formula; space group; method; remark; result
LaAgSb2; P4/nmm; optB86b-vdW; -; conventional cell volume (Z = 2) 209.5 Å³
Sc2CuZnSi4; P-4m2; PET-OMAD-S (machine-learned potential); -; "conventional cell volume 121.7 Å³; number of formula units Z 1"
H3OI; R3m; r2SCAN+rVV10; doubtful: it relaxed to a cell whose proportions differ from the given one's by over 8%; "conventional cell volume (hexagonal axes) 235.8 Å³; number of formula units Z 3"
PdPtGeSi; Pm; SevenNet-0 (machine-learned potential); -; "conventional cell volume (Z = 2) 128.0 Å³; volume per atom 16.00 Å³"
PdPb2; I4/mcm; PET-MAD-S 1.6 (machine-learned potential); -; "conventional cell volume (12 atoms) 282.7 Å³; volume per atom 23.56 Å³"
ZnCd3O4; P-43m; GGA-PBEsol; -; "conventional cell volume 120.4 Å³; number of atoms in the cell 8"
Ti4Pd3PtGe4; P-43m; PET-OMat-S (machine-learned potential); -; conventional cell volume (12 atoms) 212.4 Å³
TaFeGe; P-62m; r²SCAN; -; conventional cell volume (Z = 3) 129.5 Å³
delafossite PtCoO2; -; r²SCAN; -; "conventional cell volume (hexagonal axes) 123.3 Å³; number of formula units Z 3; volume per atom 10.28 Å³"
TbB4; P4/mbm; B3LYP; -; "conventional cell volume 205.8 Å³; number of formula units Z 4"
Au3Rh; Pm-3m; HSE06; -; conventional cell volume (4 atoms) 65.95 Å³
Mn2Co3Ga; P6_3/mmc; r²SCAN; -; conventional cell volume (Z = 2) 153.5 Å³